First-principles data

| Formula | Space group | Theory | Result |
|---|---|---|---|
| LaMgSb3 | Pbcm | r²SCAN+rVV10 | partial DOS of La 5d states at EF per eV and La atom 0.20; partial DOS of La 4f states at EF per eV and La atom 0.085; partial DOS of Sb 5s states at EF per eV and Sb atom 0.018; partial DOS of Sb 5p states at EF per eV and Sb atom 0.36 |
| Zn₅Cu₂Sr | Immm, orthorhombic | r2SCAN meta-GGA | partial DOS of Sr 4d states at EF per eV and Sr atom 0.84; partial DOS of Cu 3d states at EF per eV and Cu atom 0.073; partial DOS of Zn 3d states at EF per eV and Zn atom 0.007 |
| Cu₄Bi₇S₁₂ | C2/m, monoclinic | r2SCAN meta-GGA | partial DOS of Bi 6s states at EF per eV and Bi atom 0.005; partial DOS of Bi 6p states at EF per eV and Bi atom 0.27; partial DOS of Cu 3d states at EF per eV and Cu atom 0.020; partial DOS of S 3p states at EF per eV and S atom 0.050 |
| ZnPt₂Zr | Pmmn, orthorhombic | r2SCAN meta-GGA | partial DOS of Zr 4d states at EF per eV and Zr atom 0.59; partial DOS of Pt 5d states at EF per eV and Pt atom 0.16; partial DOS of Zn 3d states at EF per eV and Zn atom 0.009 |
| Zn₂Pt₃Pd₄ | C2/m, monoclinic | r2SCAN meta-GGA | partial DOS of Pd 4d states at EF per eV and Pd atom 0.86; partial DOS of Pt 5d states at EF per eV and Pt atom 1.10; partial DOS of Zn 3d states at EF per eV and Zn atom 0.012 |
| CrTiP | Pnma, orthorhombic | r2SCAN meta-GGA | partial DOS of Ti 3d states at EF per eV and Ti atom 0.36; partial DOS of Cr 3d states at EF per eV and Cr atom 0.36; partial DOS of P 3p states at EF per eV and P atom 0.038 |
| IrNiY₂B₂N₂ | P4̄m2, tetragonal | r2SCAN meta-GGA | partial DOS of Y 4d states at EF per eV and Y atom 0.38; partial DOS of Ni 3d states at EF per eV and Ni atom 0.41; partial DOS of Ir 5d states at EF per eV and Ir atom 0.47; partial DOS of B 2p states at EF per eV and B atom 0.15; partial DOS of N 2p states at EF per eV and N atom 0.11 |
| Hf₂Sb | I4/mmm, tetragonal | r2SCAN meta-GGA | partial DOS of Hf 5d states at EF per eV and Hf atom 0.64; partial DOS of Sb 5s states at EF per eV and Sb atom 0.028; partial DOS of Sb 5p states at EF per eV and Sb atom 0.042 |
| Ga₂CuPd₆ | P4₂/mnm, tetragonal | r2SCAN meta-GGA | partial DOS of Pd 4d states at EF per eV and Pd atom 0.32; partial DOS of Cu 3d states at EF per eV and Cu atom 0.22; partial DOS of Ga 4s states at EF per eV and Ga atom 0.079; partial DOS of Ga 4p states at EF per eV and Ga atom 0.37 |
| Th₃Ce₅N₈ | R3̄m, rhombohedral | r2SCAN meta-GGA | partial DOS of Ce 5d states at EF per eV and Ce atom 0.44; partial DOS of Ce 4f states at EF per eV and Ce atom 1.55; partial DOS of Th 6d states at EF per eV and Th atom 0.33; partial DOS of Th 5f states at EF per eV and Th atom 0.20; partial DOS of N 2p states at EF per eV and N atom 0.040 |
| Ga₃MgBa | I4̄m2, tetragonal | r2SCAN meta-GGA | partial DOS of Ba 5d states at EF per eV and Ba atom 0.50; partial DOS of Ga 4s states at EF per eV and Ga atom 0.032; partial DOS of Ga 4p states at EF per eV and Ga atom 0.37 |
| AuCuTe₂ | I4̄2d, tetragonal | r²SCAN+rVV10 | partial DOS of Cu 3d states at EF per eV and Cu atom 0.32; partial DOS of Au 5d states at EF per eV and Au atom 0.33; partial DOS of Te 5s states at EF per eV and Te atom 0.017; partial DOS of Te 5p states at EF per eV and Te atom 0.91 |
| FeCo3 | I4/mmm | r2SCAN meta-GGA | partial DOS of Fe 3d states at EF per eV and Fe atom 0.43; partial DOS of Co 3d states at EF per eV and Co atom 0.54 |
| GaAu₇Ca₂ | P4̄m2, tetragonal | r2SCAN meta-GGA | partial DOS of Ca 3d states at EF per eV and Ca atom 0.23; partial DOS of Au 5d states at EF per eV and Au atom 0.063; partial DOS of Ga 4s states at EF per eV and Ga atom 0.087; partial DOS of Ga 4p states at EF per eV and Ga atom 0.49 |
| Mg2CuIn | P63/mmc | r2SCAN meta-GGA | partial DOS of Cu 3d states at EF per eV and Cu atom 0.067; partial DOS of In 5s states at EF per eV and In atom 0.036; partial DOS of In 5p states at EF per eV and In atom 0.46 |
| Ni₈Si₂As | Immm, orthorhombic | r2SCAN meta-GGA | partial DOS of Ni 3d states at EF per eV and Ni atom 0.50; partial DOS of Si 3p states at EF per eV and Si atom 0.18; partial DOS of As 4s states at EF per eV and As atom 0.029; partial DOS of As 4p states at EF per eV and As atom 0.39 |
| V₃IrTe₈ | C2/m, monoclinic | r²SCAN+rVV10 | partial DOS of Ir 5d states at EF per eV and Ir atom 0.18; partial DOS of V 3d states at EF per eV and V atom 0.66; partial DOS of Te 5s states at EF per eV and Te atom 0.006; partial DOS of Te 5p states at EF per eV and Te atom 0.26 |
| PdNbP₂ | Pnma, orthorhombic | r2SCAN meta-GGA | partial DOS of Nb 4d states at EF per eV and Nb atom 0.37; partial DOS of Pd 4d states at EF per eV and Pd atom 0.14; partial DOS of P 3p states at EF per eV and P atom 0.14 |
| Ta₂CSe₂ | R3̄m, rhombohedral | r²SCAN+rVV10 | partial DOS of Ta 5d states at EF per eV and Ta atom 0.28; partial DOS of C 2p states at EF per eV and C atom 0.057; partial DOS of Se 4p states at EF per eV and Se atom 0.13 |
| AlZr4Se8 | F-43m | r2SCAN meta-GGA | partial DOS of Al 3p states at EF per eV and Al atom 0.006; partial DOS of Zr 4d states at EF per eV and Zr atom 1.02; partial DOS of Se 4p states at EF per eV and Se atom 0.081 |
| AuCu₆Ge₂ | Immm, orthorhombic | r2SCAN meta-GGA | partial DOS of Cu 3d states at EF per eV and Cu atom 0.090; partial DOS of Au 5d states at EF per eV and Au atom 0.071; partial DOS of Ge 4s states at EF per eV and Ge atom 0.071; partial DOS of Ge 4p states at EF per eV and Ge atom 0.33 |
| Ag₃Y₂ | Fdd2, orthorhombic | r2SCAN meta-GGA | partial DOS of Y 4d states at EF per eV and Y atom 1.55; partial DOS of Ag 4d states at EF per eV and Ag atom 0.062 |
| La5Ni2Au5 | C2/m | r2SCAN meta-GGA | partial DOS of La 5d states at EF per eV and La atom 0.86; partial DOS of La 4f states at EF per eV and La atom 0.094; partial DOS of Ni 3d states at EF per eV and Ni atom 0.39; partial DOS of Au 5d states at EF per eV and Au atom 0.063 |
| Pt₂As | P6₃/mmc, hexagonal | r2SCAN meta-GGA | partial DOS of Pt 5d states at EF per eV and Pt atom 0.19; partial DOS of As 4s states at EF per eV and As atom 0.048; partial DOS of As 4p states at EF per eV and As atom 0.36 |
| Y3Au2Ga9 | Immm | r2SCAN meta-GGA | partial DOS of Y 4d states at EF per eV and Y atom 0.54; partial DOS of Au 5d states at EF per eV and Au atom 0.080; partial DOS of Ga 4s states at EF per eV and Ga atom 0.053; partial DOS of Ga 4p states at EF per eV and Ga atom 0.16 |
| Sc3RhSi3 | C2/m | r2SCAN meta-GGA | partial DOS of Sc 3d states at EF per eV and Sc atom 0.64; partial DOS of Rh 4d states at EF per eV and Rh atom 0.50; partial DOS of Si 3p states at EF per eV and Si atom 0.22 |
| Ag₂RhSc₈ | C2/m, monoclinic | r2SCAN meta-GGA | partial DOS of Sc 3d states at EF per eV and Sc atom 0.51; partial DOS of Rh 4d states at EF per eV and Rh atom 0.15; partial DOS of Ag 4d states at EF per eV and Ag atom 0.039 |
| Al₄Ga₃Ag | Imm2, orthorhombic | r2SCAN meta-GGA | partial DOS of Ag 4d states at EF per eV and Ag atom 0.065; partial DOS of Ga 4s states at EF per eV and Ga atom 0.086; partial DOS of Ga 4p states at EF per eV and Ga atom 0.33; partial DOS of Al 3p states at EF per eV and Al atom 0.24 |
| SnCeNa | P6₃/mmc, hexagonal | r2SCAN meta-GGA | partial DOS of Ce 5d states at EF per eV and Ce atom 0.19; partial DOS of Ce 4f states at EF per eV and Ce atom 0.11; partial DOS of Sn 5s states at EF per eV and Sn atom 0.001; partial DOS of Sn 5p states at EF per eV and Sn atom 0.074 |
| Ga₂MgSr₆ | Immm, orthorhombic | r2SCAN meta-GGA | partial DOS of Sr 4d states at EF per eV and Sr atom 0.57; partial DOS of Ga 4s states at EF per eV and Ga atom 0.009; partial DOS of Ga 4p states at EF per eV and Ga atom 0.69 |
| Ag₃Ca₂Ge₂ | C2/m, monoclinic | r2SCAN meta-GGA | partial DOS of Ca 3d states at EF per eV and Ca atom 0.27; partial DOS of Ag 4d states at EF per eV and Ag atom 0.043; partial DOS of Ge 4s states at EF per eV and Ge atom 0.025; partial DOS of Ge 4p states at EF per eV and Ge atom 0.40 |
| Al₂CuBa | R3̄m, rhombohedral | r2SCAN meta-GGA | partial DOS of Ba 5d states at EF per eV and Ba atom 0.71; partial DOS of Cu 3d states at EF per eV and Cu atom 0.076; partial DOS of Al 3p states at EF per eV and Al atom 0.40 |